| Crystal | Symmetry | Theory | Result |
|---|---|---|---|
| K3PS3 | P213 | HSE06 | theoretical smallest valence-to-conduction band separation at the same k-point 3.68 eV; theoretical E_g (with SOC) 3.57 eV |
| LuCd2SbO6 | R3 | HSE06 | theoretical smallest valence-to-conduction band separation at the same k-point 3.42 eV; theoretical E_g (with SOC) 3.41 eV; theoretical E_g^dir (with SOC) 3.41 eV |
| LiTl2CoF6 | Fm-3m | HSE06 | theoretical smallest valence-to-conduction band separation at the same k-point 2.07 eV |
| CsUTe2 | P63/mmc | HSE06 | theoretical smallest valence-to-conduction band separation at the same k-point 1.17 eV |
| CsSrLaF6 | I4mm | PBE0 | theoretical smallest valence-to-conduction band separation at the same k-point 8.26 eV; D_calc 4.58 g/cm³ |
| RuSbS | P21/c | GW (G₀W₀@r2SCAN) | theoretical smallest valence-to-conduction band separation at the same k-point 1.50 eV; renormalisation factor Z at the valence-band maximum 0.75; quasiparticle weight at the conduction band minimum 0.73; theoretical E_g (with SOC) 1.32 eV; theoretical E_g^dir (with SOC) 1.43 eV |
| HS2IO8 | P2_1/c | r2SCAN+rVV10 | theoretical smallest valence-to-conduction band separation at the same k-point 3.54 eV; theoretical E_g (with SOC) 3.25 eV |
| LiMg3InTeSe4 | P1 | HSE06 | theoretical smallest valence-to-conduction band separation at the same k-point 2.98 eV |